Calculated properties

[r2SCAN] ZnSn(SO₄)₃ (R3c, #161): cell volume per atom = 13.7 Å³ per atom
[HSE06] Zn₂MnF₆ (R3, #146): max. abs. magnetic moment per Mn atom (within atomic spheres) = 4.23 Bohr magnetons
[r2SCAN] CsAsF4 (P21): ion-clamped dielectric constant = 2.16, ε_ionic = 3.54, refractive index = 1.47, optical anisotropy Δn = 0.063, reflectance in the transparent region below the gap = 0.036, electronic polarizability = 8.32 Å³ per formula unit
[LDA (VWN)] Mn₂FePtPd₂ (P4mm, #99), -1.5% uniaxial strain along [110] (remark: not the ground state): magnetization M = 2.00 Bohr magnetons per atom